DFT results

Compound  Space group  Theory  Unit cell volume [Å³]  Number of atoms in the cell  Volume per atom [Å³]
TiAgAl2  P-6m2  r2SCAN  65.19  4  16.30